Formula; Symmetry; Theory; Mean electron effective mass [electron masses]
BaPbWO6; P312, trigonal; r2SCAN; 0.48
Cs2CaCdAs2; P-4m2, tetragonal; r2SCAN+rVV10; 0.20
ordered ZnSe0.5Te0.5; Cm, monoclinic; MGGAC; 0.19
Ca2ZrTiO6; P4/mmm; PBEsol; 0.65